Simulation summary

| Crystal | Symmetry | Method | Result |
|---|---|---|---|
| ScRh₆SiP₃ | P6̄ | DFT-r2SCAN | volume of the conventional unit cell 154.3 Å³; number of atoms in the cell 11; volume per atom 14.03 Å³ |
| RbLiGeF₆ | P312 | PET-MAD-S 1.6 (machine-learned potential) | conventional cell volume (Z = 1) 138.3 Å³; volume per atom 15.37 Å³ |
| greenockite (cadmium monosulfide) | - | DFT-PBEsol | unit cell volume (Z = 2) 99.27 Å³; volume per atom 24.82 Å³ |
| Ti₂V₂Cu₃ | P3m1 | DFT-r2SCAN | unit cell volume 93.83 Å³; number of formula units Z 1; volume per atom 13.40 Å³ |